First-principles data

Ba2PdBr6 (P21/c)
functional: r2SCAN with spin–orbit coupling
spin-orbit-induced spin splitting in the valence band: 0.00 meV
valence-band linear Rashba/Dresselhaus spin-splitting coefficient: 0.00 eV Å
conduction-electron spin splitting: 0.00 meV
conduction-band spin-splitting coefficient α: 0.00 eV Å

monoclinic C$_{10}$H$_{14}$Cl$_{3}$NO$_{5}$ (P2$_{1}$, No. 4)
functional: r2SCAN with spin–orbit coupling
spin-orbit-induced spin splitting in the valence band: 1 meV
conduction-electron spin splitting: 0.00 meV

orthorhombic Li$_{2}$GeBr$_{4}$ (Fdd2, No. 43)
functional: r2SCAN with spin–orbit coupling
spin-orbit-induced spin splitting in the valence band: 11 meV
conduction-electron spin splitting: 78 meV

K3Mg2H7 (I4/mmm)
functional: r2SCAN with spin–orbit coupling
spin-orbit-induced spin splitting in the valence band: 0.00 meV
valence-band linear Rashba/Dresselhaus spin-splitting coefficient: 0.00 eV Å
conduction-electron spin splitting: 0.00 meV
conduction-band spin-splitting coefficient α: 0.00 eV Å